Crystal & Symmetry & Theory & Result \\
\hline
Gd2Ni2GeSi & P-6m2 & r2SCAN+SOC & theoretical band gap 0.00 eV \\
tetragonal Sc2TaPd9 & P4/mmm, no. 123 & r2SCAN & permittivity at 633 nm (ε1) 19; permittivity at 633 nm (ε2) 42 \\